Simulation summary

| Crystal | Space group | Method | Volume of the unit cell [Å³] | Number of atoms in the cell |
|---|---|---|---|---|
| IrTe5 | P-3m1 | vdW-DF-cx | 165.3 | 6 |
| trigonal Tb2CdTl3 | P3m1 | GGA-PBEsol | 151.8 | 6 |